Simulation summary

With r2SCAN + spin-orbit coupling, we obtain for electrons in CdZn4S5 [P3m1] a thermopower S with 1e+18 carriers/cm³ at 300 K of -310 μV/K, a thermopower S with 1e+19 carriers/cm³ at 300 K of -131 μV/K and a thermopower S with 1e+20 carriers/cm³ at 300 K of -21 μV/K.
With r2SCAN + spin-orbit coupling, we obtain for holes in the valence band of MgSn2O3 [No. 62] a thermopower S with 1e+18 carriers/cm³ at 300 K of 500 μV/K, a thermopower S with 1e+19 carriers/cm³ at 300 K of 302 μV/K and a thermopower S with 1e+20 carriers/cm³ at 300 K of 119 μV/K.
Calculations on electrons in the conduction band of glaserite-type K3ScV2O8 with HSE06 + spin-orbit coupling yield a thermopower S with 1e+18 carriers/cm³ at 300 K of -605 μV/K, a thermopower S with 1e+19 carriers/cm³ at 300 K of -408 μV/K, a thermopower S with 1e+20 carriers/cm³ at 300 K of -220 μV/K and a thermopower S with 1e+21 carriers/cm³ at 300 K of -77 μV/K.
With r2SCAN + spin-orbit coupling, we obtain for electrons in CaAl2As2O7 [R32] a thermopower S with 1e+18 carriers/cm³ at 300 K of -647 μV/K, a thermopower S with 1e+19 carriers/cm³ at 300 K of -449 μV/K, a thermopower S with 1e+20 carriers/cm³ at 300 K of -251 μV/K and a thermopower S with 1e+21 carriers/cm³ at 300 K of -68 μV/K.
With r2SCAN + spin-orbit coupling, we obtain for electrons in the conduction band of PrCuO2 [No. 166] a thermopower S with 1e+18 carriers/cm³ at 300 K of -547 μV/K, a thermopower S with 1e+19 carriers/cm³ at 300 K of -350 μV/K, a thermopower S with 1e+20 carriers/cm³ at 300 K of -166 μV/K and a thermopower S with 1e+21 carriers/cm³ at 300 K of -47 μV/K.
Calculations on holes in the valence band of Ga2TeSe2 [No. 9] with HSE06 + spin-orbit coupling yield a thermopower S with 1e+18 carriers/cm³ at 300 K of 448 μV/K, a thermopower S with 1e+19 carriers/cm³ at 300 K of 258 μV/K, a thermopower S with 1e+20 carriers/cm³ at 300 K of 107 μV/K and a thermopower S with 1e+21 carriers/cm³ at 300 K of 42 μV/K.
With HSE06 + spin-orbit coupling, we obtain for electrons in the conduction band of Cd3BeTe4 [No. 121] a thermopower S with 1e+18 carriers/cm³ at 300 K of -236 μV/K, a thermopower S with 1e+19 carriers/cm³ at 300 K of -83 μV/K and a thermopower S with 1e+20 carriers/cm³ at 300 K of -24 μV/K.
With HSE06 + spin-orbit coupling, we obtain for holes in the valence band of Na3BeAlSi2O8 [No. 18] a thermopower S with 1e+18 carriers/cm³ at 300 K of 803 μV/K, a thermopower S with 1e+19 carriers/cm³ at 300 K of 605 μV/K, a thermopower S with 1e+20 carriers/cm³ at 300 K of 406 μV/K and a thermopower S with 1e+21 carriers/cm³ at 300 K of 203 μV/K.
Calculations on holes in the valence band of 2H-tungsten ditelluride with HSE06 + spin-orbit coupling yield a thermopower S with 1e+18 carriers/cm³ at 300 K of 470 μV/K, a thermopower S with 1e+19 carriers/cm³ at 300 K of 275 μV/K, a thermopower S with 1e+20 carriers/cm³ at 300 K of 101 μV/K and a thermopower S with 1e+21 carriers/cm³ at 300 K of 27 μV/K.
Calculations on holes in the valence band of AgAl5Se8 [No. 111] with r2SCAN + spin-orbit coupling yield a thermopower S with 1e+18 carriers/cm³ at 300 K of 632 μV/K, a thermopower S with 1e+19 carriers/cm³ at 300 K of 434 μV/K, a thermopower S with 1e+20 carriers/cm³ at 300 K of 235 μV/K and a thermopower S with 1e+21 carriers/cm³ at 300 K of 58 μV/K.
With r2SCAN + spin-orbit coupling, we obtain for holes in rhombohedral BaTiO3 [R3m] a thermopower S with 1e+18 carriers/cm³ at 300 K of 747 μV/K, a thermopower S with 1e+19 carriers/cm³ at 300 K of 549 μV/K, a thermopower S with 1e+20 carriers/cm³ at 300 K of 353 μV/K and a thermopower S with 1e+21 carriers/cm³ at 300 K of 165 μV/K.
Calculations on electrons in the conduction band of Na2ZnS2 [No. 72] with r2SCAN + spin-orbit coupling yield a thermopower S with 1e+18 carriers/cm³ at 300 K of -328 μV/K, a thermopower S with 1e+19 carriers/cm³ at 300 K of -147 μV/K and a thermopower S with 1e+20 carriers/cm³ at 300 K of -40 μV/K.
Calculations on holes in the valence band of zircon-type samarium vanadate with r2SCAN + spin-orbit coupling yield a thermopower S with 1e+18 carriers/cm³ at 300 K of 761 μV/K, a thermopower S with 1e+19 carriers/cm³ at 300 K of 563 μV/K, a thermopower S with 1e+20 carriers/cm³ at 300 K of 367 μV/K and a thermopower S with 1e+21 carriers/cm³ at 300 K of 184 μV/K.
With HSE06 + spin-orbit coupling, we obtain for holes in the valence band of Sr4BiSbO [No. 107] a thermopower S with 1e+18 carriers/cm³ at 300 K of 386 μV/K, a thermopower S with 1e+19 carriers/cm³ at 300 K of 203 μV/K, a thermopower S with 1e+20 carriers/cm³ at 300 K of 80 μV/K and a thermopower S with 1e+21 carriers/cm³ at 300 K of 20 μV/K.
Calculations on holes in the valence band of AgCuTiTe3 [No. 12] with HSE06 + spin-orbit coupling yield a thermopower S with 1e+18 carriers/cm³ at 300 K of 528 μV/K, a thermopower S with 1e+19 carriers/cm³ at 300 K of 330 μV/K, a thermopower S with 1e+20 carriers/cm³ at 300 K of 140 μV/K and a thermopower S with 1e+21 carriers/cm³ at 300 K of 35 μV/K.
Calculations on holes in the valence band of CdInPSe [No. 160] with HSE06 + spin-orbit coupling yield a thermopower S with 1e+18 carriers/cm³ at 300 K of 454 μV/K, a thermopower S with 1e+19 carriers/cm³ at 300 K of 270 μV/K, a thermopower S with 1e+20 carriers/cm³ at 300 K of 128 μV/K and a thermopower S with 1e+21 carriers/cm³ at 300 K of 51 μV/K.
With HSE06 + spin-orbit coupling, we obtain for holes in Al2Se2S [Imm2] a thermopower S with 1e+18 carriers/cm³ at 300 K of 586 μV/K, a thermopower S with 1e+19 carriers/cm³ at 300 K of 389 μV/K, a thermopower S with 1e+20 carriers/cm³ at 300 K of 201 μV/K and a thermopower S with 1e+21 carriers/cm³ at 300 K of 56 μV/K.
Calculations on holes in the valence band of Ba3ZrTi2O9 [No. 164] with HSE06 + spin-orbit coupling yield a thermopower S with 1e+18 carriers/cm³ at 300 K of 736 μV/K, a thermopower S with 1e+19 carriers/cm³ at 300 K of 538 μV/K, a thermopower S with 1e+20 carriers/cm³ at 300 K of 342 μV/K and a thermopower S with 1e+21 carriers/cm³ at 300 K of 159 μV/K.
With HSE06 + spin-orbit coupling, we obtain for holes in the valence band of Hg2BeTe3 [No. 36] a thermopower S with 1e+18 carriers/cm³ at 300 K of 346 μV/K, a thermopower S with 1e+19 carriers/cm³ at 300 K of 175 μV/K and a thermopower S with 1e+20 carriers/cm³ at 300 K of 85 μV/K.
Calculations on electrons in the conduction band of LiCa2C3H [No. 127] with HSE06 + spin-orbit coupling yield a thermopower S with 1e+18 carriers/cm³ at 300 K of -570 μV/K, a thermopower S with 1e+19 carriers/cm³ at 300 K of -372 μV/K, a thermopower S with 1e+20 carriers/cm³ at 300 K of -179 μV/K and a thermopower S with 1e+21 carriers/cm³ at 300 K of -49 μV/K.
With r2SCAN + spin-orbit coupling, we obtain for holes in the valence band of BaAgInSe3 [No. 11] (remark: The undoped crystal's own electrons and holes change the coefficient by 10 μV/K or more up to 10¹⁸ per cm³ at 900 K, and the second set's often at heavier doping and lower temperature too. Those values hang on the gap, and on giving electrons and holes the same relaxation time. r2SCAN usually makes a gap too narrow. HSE06 gives these bands a gap of 1.30 eV) a thermopower S with 1e+18 carriers/cm³ at 300 K of 539 μV/K, a thermopower S with 1e+19 carriers/cm³ at 300 K of 343 μV/K, a thermopower S with 1e+20 carriers/cm³ at 300 K of 162 μV/K and a thermopower S with 1e+21 carriers/cm³ at 300 K of 20 μV/K.
With r2SCAN + spin-orbit coupling, we obtain for electrons in the conduction band of GaAl2Te3 [No. 12] a thermopower S with 1e+18 carriers/cm³ at 300 K of -537 μV/K, a thermopower S with 1e+19 carriers/cm³ at 300 K of -340 μV/K, a thermopower S with 1e+20 carriers/cm³ at 300 K of -158 μV/K and a thermopower S with 1e+21 carriers/cm³ at 300 K of -54 μV/K.
With HSE06 + spin-orbit coupling, we obtain for holes in the valence band of InTeS [No. 14] a thermopower S with 1e+18 carriers/cm³ at 300 K of 613 μV/K, a thermopower S with 1e+19 carriers/cm³ at 300 K of 415 μV/K, a thermopower S with 1e+20 carriers/cm³ at 300 K of 222 μV/K and a thermopower S with 1e+21 carriers/cm³ at 300 K of 53 μV/K.
With r2SCAN + spin-orbit coupling, we obtain for holes in the valence band of TmMgSn [No. 139] (remark: The undoped crystal's own electrons and holes change the coefficient by 10 μV/K or more up to 10²⁰ per cm³ at 300 K, up to 10²¹ at 600 K and up to 10²¹ at 900 K, and the second set's often at heavier doping and lower temperature too. Those values hang on the overlap, and on giving electrons and holes the same relaxation time. r2SCAN can close a real gap. In the DFT code and without spin-orbit coupling, HSE06 gives these bands no gap) a thermopower S with 1e+18 carriers/cm³ at 300 K of 5 μV/K, a thermopower S with 1e+19 carriers/cm³ at 300 K of 5 μV/K, a thermopower S with 1e+20 carriers/cm³ at 300 K of 5 μV/K and a thermopower S with 1e+21 carriers/cm³ at 300 K of 3 μV/K.